First-principles data

PtIr2CoLa6 [R3] | r2SCAN | heat of formation: -0.59 eV per atom
Ni6MnAs [P4/mmm] | r2SCAN | heat of formation: -0.17 eV per atom
NiCoCaSi2 [I-4m2] | optPBE-vdW | heat of formation: -0.60 eV per atom
C3H14N2O11S2U [P2/c] | r2SCAN+rVV10 | heat of formation: -1.11 eV per atom